Simulation summary

crystal; symmetry; theory; result
CuAu-ordered GaInSb2; -; DFT (PBE); "unit cell volume 132.8 Å³; number of atoms in the cell 4"
GaZn3ScO6; R3m, rhombohedral; DFT (r2SCAN); "volume of the conventional unit cell (hexagonal axes) 378.9 Å³; number of atoms in the cell 33"
CoFeTa2Zr2; P4212, tetragonal; DFT (PBEsol); "unit-cell volume 195.0 Å³; number of formula units Z 2; volume per atom 16.25 Å³"
Zr2Hf2P; P-3m1, trigonal; DFT-LDA; "unit cell volume (Z = 1) 101.1 Å³; volume per atom 20.22 Å³"
Ni2NaAs2; C2/m, monoclinic; DFT (r2SCAN); "unit cell volume 163.1 Å³; number of atoms in the cell 10"
Zr5Se4; I4/m; PET-MAD-S 1.6 (machine-learned potential); "unit cell volume 403.5 Å³; number of atoms in the cell 18"
silicon; Cmcm, orthorhombic; DFT (r2SCAN); "cell volume V 59.89 Å³; number of atoms in the cell 4"
ZrHf3N4Cl4; Cm, monoclinic; PBE+D3(BJ); "unit-cell volume 406.2 Å³; number of formula units Z 2"